Simulation summary

| compound | space group | functional | result |
|---|---|---|---|
| Mo3 Ru1 V4 | P4/mmm | PBEsol | unit cell volume (Z = 1) 110.8 Å³ |
| RbCu2HfCl8 | P-1 | r²SCAN+U+rVV10 | volume of the unit cell 314.6 Å³; number of formula units Z 1; volume per atom 26.22 Å³ |
| Ir3 Mn1 | Cmcm | PBEsol | conventional cell volume 213.5 Å³; number of formula units Z 4; volume per atom 13.34 Å³ |
| In1 S1 Te1 Y1 | R3m | LDA | conventional cell volume (hexagonal axes) 331.1 Å³; number of formula units Z 3 |
| Sr3BN3 | P4/mmm | WC | unit cell volume (7 atoms) 119.9 Å³ |
| NiW3B4 | Cm | r²SCAN+rVV10 | unit cell volume (Z = 2) 159.0 Å³ |
| O4 Si1 Zr1 | I41/amd | r²SCAN+rVV10 | volume of the conventional unit cell 261.4 Å³; number of formula units Z 4 |
| Ag1 B1 Ge1 Se4 | I-4 | PBEsol | unit cell volume 317.0 Å³; number of formula units Z 2 |
| half-Heusler ZrRuTe | - | r2SCAN | conventional cell volume (12 atoms) 249.0 Å³; volume per atom 20.75 Å³ |
| Cr1 Ru3 | Pm-3m | HSEsol | cell volume 50.33 Å³; number of atoms in the cell 4 |
| MgH4O2Br2 | C2/m | OFR2 | conventional cell volume (18 atoms) 274.6 Å³ |
| Ca2Y2AgAuSe2Te4 | Amm2 | vdW-DF3-opt1 | unit cell volume 632.9 Å³; number of atoms in the cell 24 |
| Ir1 Mo2 Nb3 | Cmmm | r2SCAN | unit-cell volume 197.6 Å³; number of atoms in the cell 12 |
| InCoI3 | C2/m | r²SCAN+rVV10 | unit cell volume (20 atoms) 751.6 Å³ |
| Al4 As1 P3 | P-43m | PET-OMAD-S+D3(BJ) (machine-learned potential) | conventional cell volume 164.0 Å³; number of atoms in the cell 8 |
| Cu1 F6 Ge1 | P-1 | PBEsol | volume of the conventional unit cell 95.08 Å³; number of atoms in the cell 8; volume per atom 11.89 Å³ |
| C1 Ga1 | C2 | r²SCAN+rVV10 | unit cell volume 1343 Å³; number of formula units Z 48 |
| Ba1 Cr2 O6 Ru1 | P-1 | r²SCAN+U | cell volume 464.0 Å³; number of formula units Z 4 |
| Pb3TiO5 | P21 | HSE06 | volume of the unit cell 339.5 Å³; number of atoms in the cell 18 |
| Ag3 O12 P3 Tl2 | C2/c | r2SCAN | unit-cell volume 1028 Å³; number of formula units Z 4 |
| Li6 N2 O1 Sr1 | R-3m | r2SCAN | unit cell volume (hexagonal axes, Z = 6) 613.2 Å³ |
| Mg1 O3 Sn1 | P21/m | HSE06+D3(BJ) | cell volume V 133.3 Å³; number of formula units Z 2; volume per atom 13.33 Å³ |
| PdPt3Ge2 | Pmc21 | PBEsol | unit cell volume (12 atoms) 183.2 Å³ |
| Cl1 Cu2 F1 | P4/mmm | PBEsol | cell volume V (Z = 1) 53.42 Å³ |